Calculated properties

- Al2Ga2NAs3 [Pmm2]: PBEsol conventional cell volume (Z = 1) 152.7 Å³, volume per atom 19.09 Å³
- BiLiCl4 [C2/m]: PBE+D3(BJ) conventional cell volume (12 atoms) 307.2 Å³
- ZnAuCuGeTe4 [I-4]: r2SCAN+D3(BJ)-ATM+SOC unit-cell volume (16 atoms) 450.3 Å³
- YNaGe2O6 [P4/mmm]: PBEsol unit cell volume (10 atoms) 103.9 Å³
- Sr7PbAl16Si16O64 [P-3]: r²SCAN unit cell volume 1426 Å³, number of formula units Z 1
- ScHOSe [P2_1/m]: PBEsol volume of the unit cell (8 atoms) 111.5 Å³, volume per atom 13.94 Å³
- Ir2SnO6 [R-3m]: r2SCAN+rVV10 volume of the unit cell (hexagonal axes) 323.5 Å³, number of formula units Z 3
- RhSr2H5 [I4mm]: r²SCAN unit cell volume 220.5 Å³, number of atoms in the cell 16